DFT results

We ran PBEsol + spin-orbit coupling on Ga3PtCa4 (space group Pmm2, #25) and found that its ⟨v_F²⟩^(1/2) is 0.41 ×10⁶ m/s, its logarithmic average phonon frequency ω_log is 10 meV, its Allen–Dynes root-mean-square phonon frequency ω2 is 14 meV, its Eliashberg function moment 2∫ω α²F(ω) dω is 74 meV², its energy below which phonons contribute 50% of the EPC constant λ is 10 meV and its maximum phonon energy is 28 meV. When Zn2Sr (space group Imma, #74) is calculated with r2SCAN, the ⟨v_F²⟩^(1/2) is 0.50 ×10⁶ m/s, the logarithmic average phonon frequency ω_log is 9.1 meV, the Allen–Dynes root-mean-square phonon frequency ω2 is 11 meV, the Eliashberg function moment 2∫ω α²F(ω) dω is 62 meV², the energy below which phonons contribute 50% of the EPC constant λ is 9.6 meV and the maximum phonon energy is 20 meV.